Computed values

With r²SCAN, we obtain for Na2Pb3HfS6 [C2/m] an average QTAIM charge of Na of 0.86 e, an average QTAIM charge of Pb of 1.07 e, an average QTAIM charge of Hf of 2.26 e and an average QTAIM charge of S of -1.20 e.

With r²SCAN, we obtain for intermetallic ZrCoAl [P-62m, no. 189] an average QTAIM charge of Zr of 1.41 e, an average QTAIM charge of Co of -2.27 e and an average QTAIM charge of Al of 0.87 e.

With r²SCAN+rVV10, we obtain for KLiSnBr6 (potassium lithium tin bromide) [P-31c, no. 163] an average QTAIM charge of K of 0.85 e, an average QTAIM charge of Li of 0.91 e, an average QTAIM charge of Sn of 1.82 e and an average QTAIM charge of Br of -0.60 e.

Calculations on Ca3Al2(SeO3)6 [R-3c, no. 167] with r²SCAN yield an average QTAIM charge of Ca of 1.68 e, an average QTAIM charge of Al of 2.60 e, an average QTAIM charge of Se of 2.05 e and an average QTAIM charge of O of -1.25 e.

With r²SCAN+rVV10, we obtain for La4Bi2N2S [C2/m, no. 12] an average QTAIM charge of La of 1.74 e, an average QTAIM charge of Bi of -1.12 e, an average QTAIM charge of N of -1.67 e and an average QTAIM charge of S of -1.37 e.

With r²SCAN+rVV10, we obtain for CsBiN (cesium bismuth nitride) [C2/m, no. 12] an average QTAIM charge of Cs of 0.72 e, an average QTAIM charge of Bi of -0.52 e and an average QTAIM charge of N of -0.20 e.

Calculations on intermetallic SrZrZn4 [P6/mmm, no. 191] with r²SCAN yield an average QTAIM charge of Sr of 1.39 e, an average QTAIM charge of Zr of 1.39 e and an average QTAIM charge of Zn of -0.70 e.

With r²SCAN, we obtain for Pd6As2Se [C2/m, no. 12] an average QTAIM charge of Pd of -0.01 e, an average QTAIM charge of As of 0.20 e and an average QTAIM charge of Se of -0.31 e.